Calculated properties

Formula & Symmetry & Method & Result \\
\hline
intermetallic Zr$_3$Cr$_2$Ga$_6$ & Pmmn, no. 59 & r2SCAN & resistivity times mean free path along worst axis 37.9 ×10⁻¹⁶ Ω m² \\
VFeZn & P3m1 & r2SCAN & resistivity times mean free path along worst axis 14.4 ×10⁻¹⁶ Ω m²; spin polarisation of current 49 % \\
intermetallic Hf$_3$Rh$_2$Ir & P$\bar{3}$m1, no. 164 & r2SCAN & resistivity times mean free path along worst axis 9.33 ×10⁻¹⁶ Ω m² \\
zirconium ruthenium oxide Zr$_6$RuO & P$\bar{1}$, no. 2 & r2SCAN & resistivity times mean free path along worst axis 38.9 ×10⁻¹⁶ Ω m² \\
Ni$_4$GeB & C2/c, no. 15 & r2SCAN & resistivity times mean free path along worst axis 12.1 ×10⁻¹⁶ Ω m² \\
MgNi3In2 & P6/mmm & r2SCAN & resistivity times mean free path along worst axis 23.2 ×10⁻¹⁶ Ω m² \\
intermetallic YZn$_8$ & I4/mmm, no. 139 & r2SCAN & resistivity times mean free path along worst axis 19.2 ×10⁻¹⁶ Ω m² \\
hafnium tantalum carbide HfTa$_5$C$_5$ & C2/m, no. 12 & r2SCAN & resistivity times mean free path along worst axis 21.1 ×10⁻¹⁶ Ω m² \\
intermetallic Ca$_6$CuGa$_5$ & Cmmm, no. 65 & r2SCAN & resistivity times mean free path along worst axis 16.5 ×10⁻¹⁶ Ω m² \\
calcium nickel silicide CaNi$_2$Si & Cmcm, no. 63 & r2SCAN & resistivity times mean free path along worst axis 82.2 ×10⁻¹⁶ Ω m² \\
ZrGeSb & P4/nmm, no. 129 & r2SCAN & resistivity times mean free path along worst axis 61.7 ×10⁻¹⁶ Ω m² \\
cesium protactinium oxide Cs$_4$PaO$_5$ & I4, no. 79 & r²SCAN+rVV10 & resistivity times mean free path along worst axis 161 ×10⁻¹⁶ Ω m²; spin polarisation of current -100 % \\
intermetallic ZrRhCu & Imm2, no. 44 & r2SCAN & resistivity times mean free path along worst axis 24.7 ×10⁻¹⁶ Ω m² \\
nickel titanium telluride NiTi$_2$Te$_4$ & C2/m, no. 12 & r2SCAN & resistivity times mean free path along worst axis 56.4 ×10⁻¹⁶ Ω m²; spin polarisation of current 3 % \\
barium magnesium platinum germanide BaMgPtGe$_2$ & I$\bar{4}$m2, no. 119 & r2SCAN & resistivity times mean free path along worst axis 23.6 ×10⁻¹⁶ Ω m² \\
ordered LiHg$_{0.2}$Cd$_{0.8}$ & P4/mmm, no. 123 & r2SCAN & resistivity times mean free path along worst axis 10.9 ×10⁻¹⁶ Ω m² \\
Mn3Co4Sb & I4/mmm & r2SCAN & resistivity times mean free path along worst axis 21.6 ×10⁻¹⁶ Ω m²; spin polarisation of current 100 % \\
Mn$_4$GaGeC$_2$ & P$\bar{6}$m2, no. 187 & r2SCAN & resistivity times mean free path along worst axis 40.1 ×10⁻¹⁶ Ω m²; spin polarisation of current 55 % \\
intermetallic Fe$_8$Co$_2$Rh & C2/m, no. 12 & r2SCAN & resistivity times mean free path along worst axis 13.8 ×10⁻¹⁶ Ω m²; spin polarisation of current 69 % \\
intermetallic MnRh$_4$AuGa$_2$ & P4/mmm, no. 123 & r2SCAN & resistivity times mean free path along worst axis 18.7 ×10⁻¹⁶ Ω m²; spin polarisation of current 31 % \\
Cu2Co3Ho & P6/mmm & r2SCAN & resistivity times mean free path along worst axis 18.6 ×10⁻¹⁶ Ω m² \\
intermetallic SrMg$_9$Ga$_3$ & C2/m, no. 12 & r2SCAN & resistivity times mean free path along worst axis 20.2 ×10⁻¹⁶ Ω m² \\
Y$_3$C$_2$Sb & P6$_3$/mmc, no. 194 & r2SCAN & resistivity times mean free path along worst axis 103 ×10⁻¹⁶ Ω m²; spin polarisation of current 2 % \\
intermetallic MgRh$_2$Zn$_2$ & P4/mbm, no. 127 & r2SCAN & resistivity times mean free path along worst axis 26.9 ×10⁻¹⁶ Ω m² \\
intermetallic Ag$_3$Au & Pmmn, no. 59 & r2SCAN & resistivity times mean free path along worst axis 10.2 ×10⁻¹⁶ Ω m² \\
intermetallic Hf$_4$Mn$_3$Co & P2/m, no. 10 & r2SCAN & resistivity times mean free path along worst axis 33.2 ×10⁻¹⁶ Ω m² \\
yttrium platinum copper germanide YPtCuGe$_2$ & I$\bar{4}$m2, no. 119 & r2SCAN & resistivity times mean free path along worst axis 17.2 ×10⁻¹⁶ Ω m² \\
nickel iridium germanide Ni$_{15}$IrGe$_4$ & P4/mmm, no. 123 & r2SCAN & resistivity times mean free path along worst axis 35.6 ×10⁻¹⁶ Ω m²; spin polarisation of current 23 % \\
scandium gold sulfide Sc$_4$AuS$_2$ & Cmcm, no. 63 & r2SCAN & resistivity times mean free path along worst axis 57.8 ×10⁻¹⁶ Ω m² \\
intermetallic Ru$_2$PdAl$_3$ & Cmmm, no. 65 & r2SCAN & resistivity times mean free path along worst axis 22.6 ×10⁻¹⁶ Ω m² \\
barium silver antimonide BaAg$_2$Sb$_2$ & P4/nmm, no. 129 & r²SCAN+rVV10 & resistivity times mean free path along worst axis 72.7 ×10⁻¹⁶ Ω m² \\
CuNiO2 & P63/mmc & r²SCAN+U & resistivity times mean free path along worst axis 20.2 ×10⁻¹⁶ Ω m²; spin polarisation of current 100 % \\